Simulation summary

Sb3Cl14Br in I4/m by hybrid DFT (HSE06) → unit cell volume 1164 Å³, number of atoms in the cell 36
cubic Laves phase ScAl2 by DFT-PBE → cell volume (Z = 8) 436.3 Å³